1. KGd2CuS4 (space group Cmcm, orthorhombic): DFT (r2SCAN) energy above hull 0.0 meV/atom, cohesive energy 4.97 eV/atom, density 4.86 g/cm³